Calculated properties

formula, symmetry, case, theory, surface energy [J/m2]
tetragonal Ca2Pd3, #127, "(100) surface, film 10.5 angstroms in thickness", GGA-PBEsol, 1.1
orthorhombic Y2B4C, #55, (100) surface, r²SCAN, 1.5
rhombohedral InGaNAs, #160, "(11-20) surface, film 7.4 angstroms in thickness", GGA-PBEsol, 0.3
NiMnIn2O6, P21/c, (11-3) surface, r²SCAN, 1.4